Computed values

Compound	Symmetry	Method	Result
K₃BP₂	No. 15	DD-RSH-CAM	calculated band gap 3.23 eV
LiCrSe₂	No. 65	r2SCAN	calculated density 4.87 g cm⁻³; cohesive energy E_c 3.59 eV/atom; total density of states (TDOS) at E_F 0.106 per eV per atom